Simulation summary

Compound  Space group  Case  Method  Remark  Result
tetragonal CaMg<sub>14</sub>FeO<sub>16</sub>  P4/mmm  -  r2SCAN+U  -  E above hull 43 meV atom⁻¹; mass per unit volume 3.71 g cm⁻³
monoclinic Cu<sub>3</sub>P<sub>11</sub>  Cm  -  DFT (r2SCAN)  -  elastic constant C<sub>46</sub> -6.3 GPa
yttrium manganese silicide YMn9Si4  I4/mcm  -  DFT (r2SCAN)  -  ⟨q<sub>Bader</sub>⟩(Y) 1.77 e; ⟨q<sub>Bader</sub>⟩(Mn) 0.13 e; ⟨q<sub>Bader</sub>⟩(Si) -0.73 e
tetragonal MgZn<sub>2</sub>Al<sub>2</sub>  I4/mmm  (100) surface, slab thickness = 9.7 Å  DFT (r2SCAN)  -  surface formation energy 1.09 J m-2
PrH<sub>2</sub>(111) (Fm-3m) deposited on Sr<sub>2</sub>ZnN<sub>2</sub>(110) (I4/mmm)  -  -  r2SCAN+rVV10 with HSE06 band edges  this method failed a lab check: a barrier's change between two metals on one substrate; 4f levels left out  electron injection barrier 0.00525 eV; hole injection barrier 1.62 eV
Be3ZnS3Te  R3m  -  TASK  -  calculated band-gap energy 2.71 eV
orthorhombic Mg<sub>14</sub>CdZnO<sub>16</sub>  Pmmm  -  DFT (r2SCAN)  -  E above hull 37 meV atom⁻¹; atomisation energy per atom 4.99 eV atom⁻¹; mass per unit volume 4.17 g cm⁻³
orthorhombic SeO<sub>2</sub>  Pbca  -  G0W0@r2SCAN (with r2SCAN's spin-orbit coupling added)  -  calculated min. direct gap (G0W0, incl. SOC) 4.20 eV; calculated G₀W₀+SOC gap difference E<sub>g</sub>(direct) − E<sub>g</sub>(fundamental) 0.00 eV
C20H16N4O16Pr2  P-1  -  hybrid DFT (HSE06)  4f levels left out  calculated band-gap energy 4.38 eV
rhombohedral Nb<sub>3</sub>WS<sub>8</sub>  R-3m  -  DFT (LDA)  -  average volume per atom 18.0 Å³/atom
Cu3In2  P-3m1  -  DFT (r2SCAN)  -  DOS within ~0.2 eV of E<sub>F</sub> 0.235 states/eV per atom
cubic Zn<sub>2</sub>Ti<sub>3</sub>O<sub>8</sub>  -  -  DFT (r2SCAN)  -  maximum polar LO phonon wavenumber 790 cm-1